Crystal & Space group & System & Theory & Remark & Result \\
\hline
yttrium tantalum oxide (YTa$_7$O$_{19}$) & P$\bar{6}$c2 & +1% (0001) biaxial strain & DFT-HSE06 & - & computed smallest direct gap 4.813 eV \\
C$_{30}$H$_{10}$F$_6$N$_2$O$_4$S$_2$ & P2$_1$/c & at 2 GPa & HSE06+D3(BJ) & - & computed smallest direct gap 1.399 eV \\
barium hafnium selenide (BaHfSe$_3$) & Amm2 & - & SCAN0 & - & computed smallest direct gap 2.299 eV; median energy of the optical transitions 5.126 eV \\
Al$_7$PAs$_2$Sb$_4$ & R3m & - & GW (G0W0 from r2SCAN) & - & computed smallest direct gap 1.340 eV \\
Cd$_2$NiC$_{10}$N$_4$O$_8$H$_{14}$Cl$_4$ & P$\bar{1}$ & - & DSH & doubtful: the run may have ended in a false, metastable or unconverged electronic or spin state & computed smallest direct gap 6.208 eV; largest spin moment on one atom 0.030 μB \\
Ga$_3$Al$_2$P$_2$Sb$_3$ & R3m & under +2.25% shear between [11$\bar{2}$0] and [1$\bar{1}$00] & HISS & - & computed smallest direct gap 1.051 eV; energy relative to the unstrained cell 1.919 meV/atom; shear stress 1.096 GPa \\
CaZnP & C2/m & (110) surface, 3.7 Å film & DFT-r2SCAN & - & computed smallest direct gap 1.004 eV \\
In$_5$AlP$_5$Sb & Pmm2 & - & DFT-HSE06 & - & computed smallest direct gap 0.971 eV \\
Sr$_2$SnO$_3$Se & Ama2 & - & PBEsol+D3 & - & computed smallest direct gap 1.978 eV \\
CdSiN$_2$ (110) surface & I$\bar{4}$2d & t$_{film}$ = 6.7 Å & DFT-HSE06 & - & computed smallest direct gap 2.789 eV \\
TeP$_2$O$_6$F$_2$ & P$\bar{3}$ & -0.5% (0001) biaxial strain & HSE06+D3 & - & computed smallest direct gap 5.180 eV; energy relative to the unstrained cell 0.225 meV/atom; mean in-plane stress, positive in tension -0.231 GPa \\
PbCd$_2$STe$_2$ & Imm2 & +1.5% (001) biaxial strain & DFT (LDA) & - & computed smallest direct gap 1.075 eV \\